First-principles data

[DFT-r2SCAN] Sc₄CuGaAl₂ in R3̄m: colour CIELAB (L*) = 78, colour CIELAB (a*) = 1, colour CIELAB (b*) = 5, colour CIELAB (C*) = 5